Crystal	Space group	Case	Method	Surface energy per unit area [J m⁻²]
In2BiTe	P4/mmm	(001) surface	r2SCAN+rVV10	0.41
(20-21) hcp Lu surface	-	-	r2SCAN+rVV10	1.37